Calculated properties

When tetragonal KLiBeF4 (space group I-4) is calculated with r2SCAN+rVV10, the net magnetization is 0.0 μ_B/atom. We ran PBE on BaMnS3 (space group P63/mmc) and found that its net magnetization is 0.0 μ_B/atom. We ran r²SCAN on tetragonal SrLa4Sb4Se (space group I4/mmm) and found that its net magnetization is 0.0 μ_B/atom. When tetragonal CeScSbH (space group I4/mmm) is calculated with PBE, the net magnetization is 0.4 μ_B/atom. We ran r2SCAN+U on NaVMo2O8 (space group P2) and found that its net magnetization is 0.0 μ_B/atom. We ran r2SCAN+rVV10 on tetragonal LiMn4GaAs4 (space group I-42m) and found that its net magnetization is 0.0 μ_B/atom. When hexagonal ScHfAl (space group P63/mmc) is calculated with PBE, the net magnetization is 0.0 μ_B/atom. When rhombohedral Cs3AuSe2 (space group R-3c) is calculated with HSE06, the net magnetization is 0.0 μ_B/atom. When Li5Ti3Ge2O5(BO3)5 (space group P21/m) is calculated with r²SCAN, the net magnetization is 0.0 μ_B/atom. We ran PBEsol on TaSb (space group P-6m2) and found that its net magnetization is 0.0 μ_B/atom. When SrLa4As2Te (space group I4/mcm) is calculated with PBE, the net magnetization is 0.2 μ_B/atom. We ran r2SCAN+U on monoclinic Na2CoTcO4 (space group P2/m) and found that its net magnetization is 0.0 μ_B/atom.